Q: What does r2SCAN+U give for Br2 F1 Ga1 Mn1 (P4/mmm, no. 123)?
A: The calculated band gap is 2.20 eV.

Task: estimate the HSE06 result for K3 Mn1 S6 Sc2 (C2/m, no. 12).
Answer: calculated band gap 1.41 eV